Simulation summary

B2Al2NAsP2 (space group C2); LDA; volume of the conventional unit cell (Z = 2) 213.1 Å³
Mg$_{4}$S$_{2}$TeSe (space group Pm); PET-MAD-S 1.6+D3(BJ) (machine-learned potential); cell volume 409.8 Å³; number of atoms in the cell 16
CuCNSe (space group P63mc); SevenNet-0 (machine-learned potential); unit cell volume 158.8 Å³; number of atoms in the cell 8
orthorhombic tridymite (silica) (space group C222$_{1}$); LDA; cell volume 324.0 Å³; number of formula units Z 8